Simulation summary

formula & space group & system & method & remark & result \\
\hline
CrAgF₇ & Pnma & neutral V_F, F-rich chemical potential, lattice site 4c, frac. coords. [0.11, 0.25, 0.64] & r²SCAN & - & unrelaxed formation energy 2.13 eV; change of net moment 1 μB \\
HgAg₂SiTe₃Se & Cm & - & r²SCAN+SOC & The undoped crystal's own electrons and holes change the coefficient by 10 μV/K or more up to 10¹⁸ per cm³ at 600 K and up to 10¹⁹ at 900 K, and the second set's often at heavier doping and lower temperature too. Those values, of which some even have their sign reversed, hang on the gap, and on giving electrons and holes the same relaxation time. r2SCAN usually makes a gap too narrow. HSE06 gives these bands a gap of 0.83 eV & undoped Seebeck coefficient (third, 300 K) -610 μV/K; undoped Seebeck coefficient (third, 600 K) -264 μV/K; undoped Seebeck coefficient (third, 900 K) -70 μV/K \\
Ga₂Sc₂La₂O & I4/mmm & - & r²SCAN & - & plasma frequency 1.57 eV; rms Fermi velocity 2.67 ×10⁵ m/s; resistivity times mean free path 58.7 ×10⁻¹⁶ Ω m²; lowest plasma frequency 1.54 eV; highest plasma frequency 1.63 eV; resistivity times mean free path along best axis 52.7 ×10⁻¹⁶ Ω m² \\
C17H13BF4N2O3 & P-1 & - & r²SCAN+rVV10 & - & energy of formation -0.5 eV per atom \\
C₁₀H₄Br₄N₂ & Cc & external pressure of 4 GPa & r²SCAN+D3(BJ) & without LO-TO splitting & top optical phonon 3252 cm⁻¹ \\
Ag₂S₃ & Fdd2 & - & HSE06 & - & electronic permittivity 6.02; refractive index 2.45; birefringence 0.443; reflectance below the gap 0.177; electronic polarisability 16.7 Å³ per formula unit \\
Rh₂PtK₂O₆ & C2/m & - & r²SCAN & - & electrons per atom (filled shells, K 3p) 5.9; band centre from the valence band top (filled shells, K 3p) -13.72 eV; electrons per atom (filled shells, Pt 5d) 7.7; band centre from the valence band top (filled shells, Pt 5d) -4.16 eV; electrons per atom (filled shells, Rh 4d) 7.3; band centre from the valence band top (filled shells, Rh 4d) -2.23 eV \\
Ag2TaSbO6 & Pbca & - & r²SCAN+rVV10 & - & volume 13 Å³ per atom \\
Pt₃MgSc₂ & P4/mmm & - & r²SCAN & - & states at the Fermi level per eV per atom of its element (Sc 3d) 0.45; states at the Fermi level per eV per atom of its element (Pt 5d) 0.23 \\
FeCuBi₂O₆ & R3 & - & r²SCAN+U & - & bulk modulus 121 GPa \\
Fm-3m NaCl(100) on F-43m CuBr(100) & - & - & r²SCAN+rVV10 & - & work of separation 0.348 J/m²; shortest distance across 2.40 Å; interface dipole -1.27 eV \\
Al0.8125Ga0.1875Sb/AlAs0.0625Sb0.9375 on AlAs0.0625Sb0.9375(001) & - & - & HSE06+SOC & - & electron barrier from the first layer into the second -0.010 eV; hole barrier from the first layer into the second 0.125 eV; calculated first layer's gap 1.409 eV; calculated second layer's gap 1.524 eV \\